Simulation summary

Within r2SCAN+rVV10, Mo3Se4 (R-3) is found to have a magnetic moment of 0.00 μB per formula unit.
Ni2ZrTe3 (P21/m) was studied in r2SCAN+rVV10 (remark: the magnetic order is undecided), where its magnetic moment equals 0.77 μB per formula unit.